CaMg6ZnO8 (space group P4/mmm), at 300 K by r²SCAN -> median mean free path of heat carriers 70 nm, median group velocity v_g of the heat carriers 5.2 km s⁻¹, median phonon lifetime (heat-carrying modes) 16 ps
I4/mmm SrO2(001) on C2/c Rb2PaF7(20-1) by r2SCAN+rVV10 -> work per unit area to separate the interface into two free surfaces 0.38 J/m², shortest distance across the interface 2.43 Å, interfacial dipole energy -0.41 eV
CuRh3O6 (space group R3, No. 146) by r2SCAN+U -> minimum Cu–O interatomic distance 1.99 Å, minimum Rh–O interatomic distance 2.00 Å
MoPtNi2 (space group Pmm2, No. 25) by SevenNet-0 (machine-learned potential) -> average volume per atom 13.1 Å3/atom
Ta2CrFe (space group P4/mmm, No. 123) by r²SCAN -> average volume per atom 14.5 Å3/atom
HfZr2FeCu2Al3 (space group Amm2, No. 38) by r²SCAN -> electron occupation of the 5d subshell per hafnium atom 3.1, mean energy of the filled hafnium 5d states measured from the Fermi level -2.02 eV, electron occupation of the 4d subshell per zirconium atom 3.1, mean energy of the filled zirconium 4d states measured from the Fermi level -1.85 eV, electron occupation of the 3d subshell per iron atom 6.9, mean energy of the filled iron 3d states measured from the Fermi level -1.79 eV
MnNi5 (space group Cmmm, No. 65) by r²SCAN -> elastic tensor component C44 144 GPa, elastic tensor component C55 146 GPa, elastic tensor component C66 142 GPa
BaBi7Ti6O24 (space group P1) by r²SCAN -> elastic tensor component C24 -6.1 GPa, elastic tensor component C25 -0.4 GPa, elastic tensor component C26 4.5 GPa, elastic tensor component C34 -3.5 GPa, elastic tensor component C35 3.9 GPa, elastic tensor component C36 0.0 GPa
K3AuO3 (space group P2_1/c, No. 14) by r²SCAN -> energy above the hull (EAH) 0.0 meV/atom, cohesive energy per atom 3.23 eV atom⁻¹, ρ 4.68 g/cm^3, formation energy with SOC -1.175 eV atom⁻¹
LaZn3In (space group Cmme, No. 67) by r²SCAN (remark: metallic, and in good metals electrons carry most of the heat) -> B/G ratio 1.78, longitudinal speed of sound 4.23 km s⁻¹, transverse sound velocity 2.40 km s⁻¹, Debye velocity 2.67 km s⁻¹, characteristic Debye temperature Θ 288 K, minimum lattice contribution to the thermal conductivity 0.66 W/m-K
Tl2PaPuS4 (space group P2/m) by r2SCAN+rVV10 -> Tl 6s projected DOS at the Fermi level (states/eV per Tl atom) 0.001, Tl 6p projected DOS at the Fermi level (states/eV per Tl atom) 0.032, Pa 6d projected DOS at the Fermi level (states/eV per Pa atom) 0.30, Pa 5f projected DOS at the Fermi level (states/eV per Pa atom) 0.72, Pu 6d projected DOS at the Fermi level (states/eV per Pu atom) 0.15, Pu 5f projected DOS at the Fermi level (states/eV per Pu atom) 0.96
tellurium dioxide (space group C2/c, No. 15) by r2SCAN+rVV10 shifted to the HSE06 gap -> refractive index n_b at 589 nm 1.99, 589 nm refractive index along an indicatrix axis inclined at 22° to a 2.21, refractive index at 589 nm at 33° to the c axis 2.35 [measured: TeO2 (P41212): refractive index 2.208 (at 1000 nm, in the basal plane)]